Simulation summary

* strontium platinum tin germanide SrPt2SnGe in P4/nmm: DFT (r2SCAN) maximum ρλ over the transport axes 38.8 ×10⁻¹⁶ Ω m²
* lanthanum titanium germanide LaTiGe in I4/mmm: DFT (r2SCAN) maximum ρλ over the transport axes 106 ×10⁻¹⁶ Ω m², degree of transport spin polarisation 62 %
* YSc4Mg5 in P4/mmm: DFT (r2SCAN) maximum ρλ over the transport axes 20.9 ×10⁻¹⁶ Ω m², degree of transport spin polarisation 0.0 %
* La3As2O in Pnma: r2SCAN+rVV10 maximum ρλ over the transport axes 93.3 ×10⁻¹⁶ Ω m²
* intermetallic SrCa7Mg5 in Imm2: DFT (r2SCAN) maximum ρλ over the transport axes 26.5 ×10⁻¹⁶ Ω m²
* chromium palladium silicide CrPd2Si3 in Pmc21: DFT (r2SCAN) maximum ρλ over the transport axes 80.5 ×10⁻¹⁶ Ω m²
* strontium gold silicide SrAu4Si2 in Cmmm: DFT (r2SCAN) maximum ρλ over the transport axes 13.4 ×10⁻¹⁶ Ω m²
* barium gold antimonide Ba2Au2Sb in C2/m: r2SCAN+rVV10 maximum ρλ over the transport axes 103 ×10⁻¹⁶ Ω m²